First-principles data

formula	symmetry	case	functional	result
trigonal Ta2VSiC4	P3m1, no. 156	fixed Ta2NbSiC4 cell	PBEsol+DMFT	electronic heat capacity coefficient γ 13.072 mJ/(mol K²)
orthorhombic FeCoNi3	Cmcm, no. 63	-	r2SCAN	energy above hull 25 meV/atom; cohesive energy 4.75 eV/atom; states at Fermi level 0.60 per eV per atom; unenhanced Sommerfeld coefficient 7.05 mJ/(mol K²); density 8.93 g/cm³